{"formula": "calcium lead telluride CaPb4Te5", "sg": "I4/mmm", "xc": "r2SCAN+rVV10", "average volume per atom [Å^3/atom]": 33.9}